Calculated properties

crystal; symmetry; case; functional; result
ZrTiSi; P4/nmm, #129; -; r2SCAN meta-GGA; "density 5.22 g/cm^3; energy above the convex hull of competing phases 9 meV/atom; E_coh per atom 5.85 eV atom⁻¹; electronic DOS g(EF) 0.47 per eV per atom"
BaSrCaFeO6; F-43m, #216; K_Ca, substituted fraction x = 1/4; PBEsol+DMFT; "maximum dynamically screened moment of a d shell in the paramagnetic state 2.862 μ_B; maximum equal-time d-shell moment 3.129 μ_B"